compound, symmetry, functional, energy above hull [meV/atom], cohesive energy [eV/atom], states at Fermi level [per eV per atom], unenhanced Sommerfeld coefficient [mJ/(mol K²)], density [g/cm³]
tetragonal PdLaSiN, "P4/nmm, No. 129", r2SCAN meta-GGA, 0.0, 5.63, 0.41, 3.84, 7.13